First-principles data

With r²SCAN+rVV10, we obtain for Mg2GeP2Se (space group I-4m2) a bulk modulus of 64 GPa.